Formula, Space group, Theory, Result
Br2Sr2Te, P-3m1, r2SCAN+rVV10, rigidity modulus 12 GPa; elastic modulus (E) 31 GPa
O4RbRe, I41/a, r2SCAN, rigidity modulus 11 GPa; elastic modulus (E) 28 GPa
Mn5Mo5Si6, Amm2, r2SCAN, rigidity modulus 111 GPa; elastic modulus (E) 279 GPa; lateral contraction ratio ν 0.25; density ρ 7.27 g/cc; bulk modulus under hydrostatic loading 186 GPa; universal elastic anisotropy (A_U) 0.26
B6Nb2V, P6/mmm, r2SCAN, rigidity modulus 224 GPa; elastic modulus (E) 536 GPa; lateral contraction ratio ν 0.20; density ρ 6.36 g/cc; bulk modulus under hydrostatic loading 293 GPa; universal elastic anisotropy (A_U) 0.22
PoSc, R-3m, r2SCAN, rigidity modulus 24 GPa; elastic modulus (E) 63 GPa
Os2Th, P63/mmc, r2SCAN, rigidity modulus 32 GPa; elastic modulus (E) 90 GPa
Cu3Nb(PO4)4, Pm, r2SCAN, rigidity modulus 39.7 GPa; elastic modulus (E) 92.9 GPa; lateral contraction ratio ν 0.17; density ρ 3.94 g/cc; bulk modulus under hydrostatic loading 46.6 GPa; universal elastic anisotropy (A_U) 1.4
BCTi2, Cmcm, r2SCAN, rigidity modulus 175 GPa; elastic modulus (E) 416 GPa